Calculations on beta-trilithium phosphate (space group Pmn21) (at T = 600 K) with r2SCAN yield a lattice thermal conductivity along the a axis of 7.1 W/m-K, a κ_lat (b axis) of 5.9 W/m-K and a lattice thermal conductivity κ_l in the c direction of 8.8 W/m-K. With r2SCAN, we obtain for Na2MnCr2Se6 (space group C2/m) (at T = 600 K) a lattice thermal conductivity along the a axis of 2.4 W/m-K, a κ_lat (b axis) of 2.0 W/m-K and a lattice thermal conductivity κ_l in the c direction of 0.72 W/m-K.